Calculated properties

compound & symmetry & method & n(F 2p) per atom summed over filled states & mean energy of the filled fluorine 2p states measured from the valence band edge [eV] \\
\hline
NaPbMoF6 & P-31c & r2SCAN+U & 5.6 & -4.34 \\